{"compound": "monoclinic hafnium oxide", "system": "Lu–Ca defect pair (Lu(Hf)–Ca(Hf))", "method": "DFT-HSE06", "magnetic moment (q = -3) [μ_B]": 0}